When a Zr self-interstitial in orthorhombic perovskite O₃SrZr in Pnma (in the growth limit that most favours this defect) is calculated with r²SCAN with HSE06 band edges (remark: further charges may be stable), the defect formation energy at the valence band maximum (q = +4) is -11.24 eV, the defect formation energy at the valence band maximum (q = +3) is -7.01 eV, the defect formation energy at the valence band maximum (q = +2) is -2.87 eV, the defect formation energy at the valence band maximum (q = +1) is 1.60 eV and the defect formation energy at the valence band maximum (q = 0) is 6.83 eV.
When interstitial Y in Y4Ga2O9 in P21/c (in the growth that favours it most) is calculated with r²SCAN with HSE06 band edges (remark: further charges may be stable), the defect formation energy at the valence band maximum (q = +3) is -6.57 eV.
We ran r²SCAN with HSE06 band edges on a S-on-Ga antisite defect in GaS₆Y₃ in Cmc2₁ (in the growth limit that most favours this defect) and found that its defect formation energy at the valence band maximum (q = +3) is 0.74 eV, its defect formation energy at the valence band maximum (q = +2) is 0.76 eV, its defect formation energy at the valence band maximum (q = +1) is 1.03 eV, its defect formation energy at the valence band maximum (q = 0) is 1.81 eV, its defect formation energy at the valence band maximum (q = -1) is 2.88 eV and its defect formation energy at the valence band maximum (q = -2) is 5.09 eV.
When Cl on Se's site in BiRhSe in P213 (in the growth that favours it most) is calculated with r²SCAN with HSE06 band edges (remark: further charges may be stable), the defect formation energy at the valence band maximum (q = 0) is 0.82 eV.